First-principles data

With r²SCAN, we obtain for Ag₄SrBa₃ [#6] a volume of the unit cell of 281.2 Å³, a number of formula units Z of 1 and a volume per atom of 35.15 Å³.
With r²SCAN, we obtain for MoV₃O₆ [#146] (remark: doubtful) a unit cell volume (hexagonal axes) of 306.3 Å³ and a number of formula units Z of 3.